Computed values

r2SCAN predicts that orthorhombic Zn5Ni4La2(133) surface [Fmmm] (spin polarization neglected) has a workfunction of 3.4 eV.